First-principles data

Sn(100) on top of LiNbO$_{3}$(11$\bar{2}$0)
functional: r2SCAN+rVV10 with HSE06 band edges
n-SBH: 0.613 eV

CoGa$_{3}$ contact on InAs(110)
functional: r2SCAN with HSE06 band edges
remark: this method failed its lab check
n-SBH: -0.37 eV
p-SBH: 0.62 eV

Bi$_{2}$S$_{3}$(100) (Pnma) contacted by Co$_{2}$MnGe(110) (Fm$\bar{3}$m)
functional: r2SCAN+rVV10 with HSE06 band edges
remark: this method failed a lab check: a barrier's change between two metals on one substrate
n-SBH: 0.0144 eV
p-SBH: 1.61 eV

Ni$_{2}$Ga$_{3}$ contact on Ge(001)
functional: r2SCAN with HSE06 band edges
remark: this method failed its lab check
n-SBH: 0.53 eV
p-SBH: 0.12 eV

Bi(0001) on top of AlF$_{3}$(01$\bar{1}$2)
functional: r2SCAN+rVV10 with HSE06 band edges
n-SBH: 2.11 eV

TiPt$_{3}$ contact on 4H-SiC(000$\bar{1}$)
functional: r2SCAN with HSE06 band edges
remark: this method failed its lab check
n-SBH: 0.93 eV
p-SBH: 2.21 eV

Ba$_{2}$PbO$_{4}$(112) (I4/mmm) contacted by Ir$_{2}$Si(100) (Pnma)
functional: r2SCAN+rVV10 with HSE06 band edges
remark: this method failed a lab check: a barrier's change between two metals on one substrate
n-SBH: 0.00847 eV
p-SBH: 2.40 eV

Al(001) on Sr-ended SrHfO3(101) (orthorhombic perovskite structure)
functional: r2SCAN+rVV10 with HSE06 band edges
n-SBH: 1.06 eV

Tl(0001) on top of BaWO$_{4}$(101)
functional: r2SCAN+rVV10 with HSE06 band edges
n-SBH: 2.40 eV

amorphous GaTaO4 on 4H-SiC
functional: r2SCAN with hybrid band edges
remark: a learned potential made the glass; this method failed a lab check: barrier for electrons
electron injection barrier: 0.429 eV

TiCr$_{2}$ contact on InAs(110)
functional: r2SCAN with HSE06 band edges
remark: this method failed its lab check
n-SBH: -0.54 eV
p-SBH: 0.79 eV

chlorine interstitial at the HfSi$_{2}$(010)/Si(001) interface, 1.69×10¹⁴ atoms/cm²
functional: DFT-HSE06
remark: another sort of site lies lower; a lone dopant may differ; an idealized interface; the same calculation in r2SCAN failed its lab check
Φ$_{Bn}$: 0.42 eV
hole barrier height: 0.74 eV

CdSe(110) (F$\bar{4}$3m) contacted by TbMg(110) (Pm$\bar{3}$m)
functional: r2SCAN+rVV10 with HSE06 band edges
remark: this method failed a lab check: a barrier's change between two metals on one substrate; 4f levels left out
n-SBH: -0.361 eV
p-SBH: 1.75 eV

Dy$_{2}$O$_{3}$(110) (Ia$\bar{3}$) contacted by IrSi(011) (Pnma)
functional: r2SCAN+rVV10 with HSE06 band edges
remark: this method failed a lab check: a barrier's change between two metals on one substrate; 4f levels left out
n-SBH: 1.62 eV
p-SBH: 3.87 eV

Pd(111) on top of LaScO$_{3}$(100)
functional: r2SCAN+rVV10 with HSE06 band edges
n-SBH: 3.11 eV

Ir(001) on CaMoO4(001) (scheelite structure)
functional: r2SCAN+rVV10 with HSE06 band edges
n-SBH: 1.08 eV

R32 Ni3Se2(10-11) on Pbam PbZrO3(001)
functional: r2SCAN+rVV10 with HSE06 band edges
remark: this method failed a lab check: a barrier's change between two metals on one substrate
n-SBH: 1.43 eV
p-SBH: 2.10 eV

Fm-3m HoAs(100) on F-43m InSb(100)
functional: r2SCAN+rVV10 with HSE06 band edges
remark: this method failed a lab check: a barrier's change between two metals on one substrate; 4f levels left out
n-SBH: 0.148 eV
p-SBH: -0.0597 eV

Fm-3m Pt(111) on P-3m1 La2O2S(0001), fit 3
functional: r2SCAN+rVV10 with HSE06 band edges
remark: this method failed a lab check: a barrier's change between two metals on one substrate
n-SBH: 2.33 eV
p-SBH: 1.75 eV

HfO$_{2}$(001) (P4$_{2}$/nmc) contacted by ScNi$_{2}$(100) (Fd$\bar{3}$m)
functional: r2SCAN+rVV10 with HSE06 band edges
remark: this method failed a lab check: a barrier's change between two metals on one substrate
n-SBH: 1.57 eV
p-SBH: 4.73 eV

Cu(001) on HfGeO4(001) (scheelite structure)
functional: r2SCAN+rVV10 with HSE06 band edges
n-SBH: 1.72 eV

Sc3Si5 on CdSe(0001)
functional: r2SCAN with HSE06 band edges
remark: this method failed a lab check: a barrier's change between two contacts on one III–V crystal; this method failed a lab check: a barrier's change between two nitrides or other such compounds on Si or Ge
n-SBH: -0.42 eV
p-SBH: 1.83 eV

Si in place of Ge at the interface of NiGe(101) on Ge(111), 1.79×10¹⁴ per cm²
functional: DFT-HSE06
remark: an idealized interface; the same calculation in r2SCAN failed its lab check
Φ$_{Bn}$: 0.47 eV
hole barrier height: 0.28 eV

PtCoO$_{2}$ contact on GaN(0001)
functional: r2SCAN with HSE06 band edges
remark: this method failed its lab check
n-SBH: -0.46 eV
p-SBH: 3.62 eV